Simulation summary

Task: estimate the PBEsol+DMFT result for trigonal CaRh2S6 (space group No. 162).
Answer: maximum dynamically screened moment of a d shell in the paramagnetic state 0.031 Bohr magnetons, max. d-shell μ_inst 1.233 Bohr magnetons and quasiparticle mass enhancement 1/Z 1.027

Task: estimate the r²SCAN+rVV10 result for tetragonal Mg2GeSiAs4 (space group No. 82).
Answer: enthalpy of formation -0.38 eV/atom

Task: estimate the r²SCAN result for orthorhombic BaAg (space group No. 63).
Answer: interband contribution to ε2 at 0.5 eV 26, interband contribution to ε2 at 0.75 eV 26, interband contribution to ε2 at 1 eV 26, interband contribution to ε2 at 1.25 eV 22, interband contribution to ε2 at 1.5 eV 13 and interband contribution to ε2 at 2 eV 8.0

Q: What does r²SCAN shifted to the HSE06 gap give for orthorhombic CeThTiN4 (space group No. 63)?
A: The refractive index for 589 nm light polarised parallel to the a-axis is 3.62, the refractive index along the b axis at 589 nm is 4.30 and the index of refraction along c at a wavelength of 589 nm is 3.45.

Q: What does HSE06 give for O(i) in xenotime-type HoAsO4 (remark: 4f levels left out)?
A: The (1-/2-) CTL above the VBM is 3.45 eV and the (1-/2-) CTL below the CBM is 2.63 eV.

Q: What does HSE06 give for C on S's site next to F on S's site in 2H-MoS2 (space group P63/mmc)?
A: The binding energy (isolated defects minus complex) for (C(S)-F(S))^{0} formed from C(S)^{0} + F(S)^{0} is 0.69 eV, the binding energy (isolated defects minus complex) for (C(S)-F(S))^{1-} formed from C(S)^{1-} + F(S)^{0} is 0.91 eV and the binding energy (isolated defects minus complex) for (C(S)-F(S))^{2-} formed from C(S)^{1-} + F(S)^{1-} is 0.90 eV.

Task: estimate the r²SCAN+rVV10 result for orthorhombic Y3AsTe2 (space group No. 71).
Answer: 4d-projected electron count per Y site in the occupied bands 2.1, 4s-projected electron count per As site in the occupied bands 1.5, mean energy of the filled arsenic 4s states measured from the Fermi level -11.52 eV, 4p-projected electron count per As site in the occupied bands 3.9, mean energy of the filled arsenic 4p states measured from the Fermi level -3.43 eV and 5s-projected electron count per Te site in the occupied bands 1.6

Task: estimate the HSE06 result for tetragonal WNiCu2 (space group No. 99).
Answer: compression modulus 189 GPa

Task: estimate the HSE06 result for W on Hf's site in amorphous La2Hf2O7 (mean over sites) (remark: this method missed its lab check; a learned potential made the glass).
Answer: vertical charge transition level above the VBM, charge 0 to +1 2.49 eV, energy separation from the vertical 0 → +1 level up to the conduction band edge 2.84 eV, vertical charge transition level above the VBM, charge 0 to -1 5.31 eV, energy separation from the vertical 0 → -1 level up to the conduction band edge 0.02 eV, vertical charge transition level above the VBM, charge -1 to 0 3.02 eV and energy separation from the vertical -1 → 0 level up to the conduction band edge 2.31 eV

Task: estimate the r²SCAN result for tetragonal Pt4GaSi (space group No. 123).
Answer: 3p-projected electron count per Si site in the occupied bands 2.7 and mean energy of the filled silicon 3p states measured from the Fermi level -5.64 eV

Q: What does r²SCAN give for Cs2U2W2O13 (space group P-1)?
A: The B/G is 2.00, the longitudinal elastic wave velocity (vl) is 3.09 km s⁻¹, the shear wave velocity is 1.69 km s⁻¹, the average elastic wave velocity vm is 1.88 km s⁻¹, the characteristic Debye temperature Θ is 210 K and the lower limit of lattice thermal conductivity is 0.50 W/m-K.

Task: estimate the r²SCAN result for Zr4MoZn3 (space group P4/mmm).
Answer: avg. Im ε_inter for λ from 800 to 2500 nm 34